Simulation summary

1. monoclinic RhPd5Te4 (C2): GGA-PBEsol magnetic moment 0.00 μB/formula unit
2. rhombohedral SnCo4P10 (R3m): GGA-PBE total magnetic moment 0.00 μB/formula unit
3. tetragonal Sn2Ni4Sr (I4/mcm): r²SCAN magnetic moment 0.00 μB/formula unit
4. orthorhombic NiTeO3 (Pnma): r²SCAN+U net magnetic moment 0.00 μB/formula unit
5. cubic Pt3Na (Pm-3m): GGA-PBE total magnetic moment 0.00 μB per formula unit
6. Mo3ZnSi5 (P3221): r²SCAN total magnetic moment 0.00 μB per formula unit
7. orthorhombic NiPr5Sb2 (Pbam): r²SCAN+rVV10 (remark: 4f moments left out) total magnetization 0.00 μB per formula unit
8. orthorhombic CdBaH4 (Pnma): r²SCAN magnetic moment per formula unit 0.00 μB
9. monoclinic Fe2Sr2As3 (C2/m): GGA-PBE net moment per formula unit 0.00 μB
10. orthorhombic MnLiK2Br5 (Cmc2_1): r²SCAN+U+rVV10 net magnetic moment 0.00 μB per formula unit
11. TiCuGa2 (P4/mmm): r²SCAN+rVV10 total magnetic moment 0.00 μB/formula unit
12. tetragonal AlCo2Mn (P4/mmm): mBEEF (remark: other calculations of this phase find no net moment) magnetic moment 4.21 μB per formula unit